crystal & space group & method & result \\
\hline
Mg₃BN₃ & P4/mmm & r2SCAN & conventional cell volume 74.62 Å³; number of formula units Z 1 \\
roquesite (CuInS₂) & - & r2SCAN+rVV10 & conventional cell volume 335.0 Å³; number of atoms in the cell 16 \\
Zr₆Pd₂Hg & I4/mmm & r2SCAN & cell volume (18 atoms) 374.4 Å³ \\
BiHf₅N₄ & C2/m & PBEsol & volume of the unit cell 313.3 Å³; number of formula units Z 2; volume per atom 15.66 Å³ \\
PrMnGe & P4/nmm & r2SCAN & cell volume 132.7 Å³; number of formula units Z 2; volume per atom 22.11 Å³ \\
Pb₄SSeTe₂ & Fmmm & GFN1-xTB (tight binding) & unit-cell volume 1741 Å³; number of atoms in the cell 64 \\
GaAlP₂ & P-4m2 & PBE & conventional cell volume (8 atoms) 168.9 Å³ \\
TaVRu2 & P4/mmm & PBE & unit cell volume 59.68 Å³; number of atoms in the cell 4 \\